{"formula": "Al2CIn", "sg": "R-3m, #166", "xc": "r2SCAN meta-GGA", "volumetric mass density [g/cm3]": 4.691, "average nearest-neighbor distance [angstrom]": 2.234, "cell length a [angstrom]": 3.175, "c lattice constant [angstrom]": 22.00, "average distance from the In site to its 2 nearest neighbors [angstrom]": 2.651}